DFT results

Compound & Symmetry & Functional & Average net Bader charge per Na atom [e] & Average net Bader charge per La atom [e] & Average net Bader charge per Pu atom [e] & Average net Bader charge per Te atom [e] \\
\hline
monoclinic sodium lanthanum plutonium telluride (Na3La2PuTe6) & C2/m & r2SCAN+rVV10 & 0.86 & 1.75 & 1.62 & -1.28 \\